Calculated properties

According to r2SCAN, Sc4CN3 (Pm-3m) has an RMS Fermi velocity vF,rms of 5.72 10⁵ m/s, a ħω_p,a of 4.07 eV, an intraband plasma frequency for b-axis polarisation of 4.07 eV and an unscreened plasma frequency along c of 4.07 eV.

At the r2SCAN level, Au3Hg (Pm-3m) shows an RMS Fermi velocity vF,rms of 12.79 10⁵ m/s, a ħω_p,a of 8.30 eV, an intraband plasma frequency for b-axis polarisation of 8.30 eV and an unscreened plasma frequency along c of 8.30 eV.

At the r2SCAN level, Lu3HfN4 (Cmmm) shows an RMS Fermi velocity vF,rms of 10.17 10⁵ m/s, a ħω_p,a of 5.32 eV, an intraband plasma frequency for b-axis polarisation of 5.10 eV and an unscreened plasma frequency along c of 5.42 eV.

At the r2SCAN level, Pr2MgNi2 (P4/mbm) shows an RMS Fermi velocity vF,rms of 3.65 10⁵ m/s.

At the r2SCAN level, LuNiSi2 (Cmcm) shows an RMS Fermi velocity vF,rms of 6.62 10⁵ m/s, a ħω_p,a of 5.22 eV, an intraband plasma frequency for b-axis polarisation of 4.01 eV and an unscreened plasma frequency along c of 5.28 eV.